DFT results

r2SCAN+rVV10 run on C23H40N2O5 in No. 1 finished: hole mass (along a) = 9.2 m_e
r2SCAN+rVV10 run on Ba2Zn2P3 in No. 12, at T = 300 K finished: lattice thermal conductivity (a) = 1.1 W/(m K), lattice thermal conductivity (b) = 1.9 W/(m K), lattice thermal conductivity (c) = 0.86 W/(m K)
DFT-r2SCAN run on Ag3Mg2USe6 in C2/m finished: sizes of spin moments (with spin-orbit coupling, U) = 1.32 μB
DFT-r2SCAN run on K2PbCl4 in No. 12 finished: mean electron effective mass = 0.79 electron masses
DFT-r2SCAN run on MgSn2O3 in No. 148 finished: electronic permittivity by r2SCAN = 4.31
DFT-PBEsol run on AgTaSe3 in Cmcm finished: lowest optical phonon at the zone centre (negative if imaginary) = 24.14 cm⁻¹
r2SCAN+rVV10 with HSE06 band edges run on HfO2(010) (Pbca) on a ZrO2(100) (Pca2_1) substrate finished: valence offset (film less substrate) = -0.29 eV, conduction offset (film less substrate) = 0.22 eV
DFT-r2SCAN run on V4AlSnC2 in No. 187 finished: field gradient Vzz (C) = 0.09 ×10²¹ V/m², field gradient's asymmetry (C) = 0.00
DFT-r2SCAN run on CaLaCo in No. 63 finished: quadrupole coupling size (La) = 15.3 MHz, highest NQR line (La) = 3.26 MHz, field gradient Vzz (Co) = -1.89 ×10²¹ V/m², field gradient's asymmetry (Co) = 0.34, quadrupole coupling size (Co) = 19.2 MHz, highest NQR line (Co) = 4.06 MHz
DFT-r2SCAN run on Na2GeTeO6 in No. 163 finished: energy above hull = 0.0 meV/atom, cohesive energy = 4.22 eV/atom, density = 4.75 g/cm³, formation energy with spin-orbit coupling = -1.678 eV/atom
DFT-r2SCAN run on Cu2Ga2TeS3 in No. 5 finished: mean static permittivity = 11.1, mean polar phonon = 37 meV, mean phonon = 24 meV
DFT-r2SCAN run on Y16Mg3Pd4Al in No. 160 finished: electrons outside the atoms per formula unit = 0.57